orthorhombic Y2BaTe4 (No. 63); r2SCAN+rVV10; centroid of the occupied Te 5p PDOS (E_VBM = 0) -1.97 eV